formula	symmetry	theory	remark	result	observed
SeZn	#160	GGA-PBEsol	-	theoretical smallest direct gap 1.253 eV	SeZn (F-43m): band gap = 2.6 eV (0 K)
glassy Ge33Te40Se27 (at.%)	-	r2SCAN+rVV10	a learned potential made the glass; this method failed its lab check; its conductivities tend to be low	Allen-Feldman thermal conductivity (600 K) 0.133 W/(m K)	-